Computed values

Within PET-OMat-S (machine-learned potential), LiAgTa2Te6 in C2/m is found to have a cell volume V of 523.0 Å³ and a number of atoms in the cell of 20.

SnBeSe2 in R-3m was studied in DFT (r2SCAN), where its unit cell volume (hexagonal axes, Z = 3) equals 248.0 Å³.

Within DFT (PBEsol), cubic PdSr2Ba6 in Fm-3m is found to have a cell volume of 1932 Å³ and a number of formula units Z of 4.

Zr2TiCu in P4/mmm was studied in MS1, where its unit-cell volume equals 74.82 Å³, its number of formula units Z equals 1 and its volume per atom equals 18.71 Å³.